Calculated properties

Crystal	Theory	Remark	Result
TaBO$_{4}$(100) (I4$_{1}$/amd)/ZnGeAs$_{2}$(101) (I$\bar{4}$2d)	r2SCAN+rVV10 with HSE06 band edges	-	valence band discontinuity ΔE$_{v}$ (positive if higher in TaBO$_{4}$) -4.15 eV; conduction band discontinuity ΔE$_{c}$ (positive if higher in TaBO$_{4}$) 0.12 eV
RbDyO$_{2}$(0001) (R$\bar{3}$m)/MoSe$_{2}$(0001) (P6$_{3}$/mmc)	r2SCAN+rVV10 with HSE06 band edges	4f levels left out	valence band discontinuity ΔE$_{v}$ (positive if higher in RbDyO$_{2}$) 0.502 eV; conduction band discontinuity ΔE$_{c}$ (positive if higher in RbDyO$_{2}$) 4.14 eV
Cu$_{3}$TaSe$_{4}$(110) (P$\bar{4}$3m)/CdS(110) (F$\bar{4}$3m)	r2SCAN+rVV10 with HSE06 band edges	-	valence band discontinuity ΔE$_{v}$ (positive if higher in Cu$_{3}$TaSe$_{4}$) 1.28 eV; conduction band discontinuity ΔE$_{c}$ (positive if higher in Cu$_{3}$TaSe$_{4}$) 1.57 eV
Lu$_{2}$Si$_{2}$O$_{7}$(110) (C2/m)/Y$_{2}$Si$_{2}$O$_{7}$(110) (C2/m)	r2SCAN+rVV10 with HSE06 band edges	-	valence band discontinuity ΔE$_{v}$ (positive if higher in Lu$_{2}$Si$_{2}$O$_{7}$) 0.0860 eV; conduction band discontinuity ΔE$_{c}$ (positive if higher in Lu$_{2}$Si$_{2}$O$_{7}$) 0.193 eV
LiBr(100) (Fm$\bar{3}$m)/ScNiSb(100) (F$\bar{4}$3m)	r2SCAN+rVV10 with HSE06 band edges	-	valence band discontinuity ΔE$_{v}$ (positive if higher in LiBr) -3.93 eV; conduction band discontinuity ΔE$_{c}$ (positive if higher in LiBr) 1.85 eV
Dy$_{2}$O$_{3}$(110) (Ia$\bar{3}$)/RbDyS$_{2}$(11$\bar{2}$0) (R$\bar{3}$m)	r2SCAN+rVV10 with HSE06 band edges	4f levels left out	valence band discontinuity ΔE$_{v}$ (positive if higher in Dy$_{2}$O$_{3}$) -1.44 eV; conduction band discontinuity ΔE$_{c}$ (positive if higher in Dy$_{2}$O$_{3}$) 0.91 eV
ZnAl$_{2}$S$_{4}$(110) (Fd$\bar{3}$m)/GaAs(110) (F$\bar{4}$3m)	r2SCAN+rVV10 with HSE06 band edges	-	valence band discontinuity ΔE$_{v}$ (positive if higher in ZnAl$_{2}$S$_{4}$) -1.79 eV; conduction band discontinuity ΔE$_{c}$ (positive if higher in ZnAl$_{2}$S$_{4}$) 0.319 eV
CuBr(110) (F$\bar{4}$3m)/CaF$_{2}$(110) (Fm$\bar{3}$m)	r2SCAN+rVV10 with HSE06 band edges	-	valence band discontinuity ΔE$_{v}$ (positive if higher in CuBr) 4.60 eV; conduction band discontinuity ΔE$_{c}$ (positive if higher in CuBr) -2.71 eV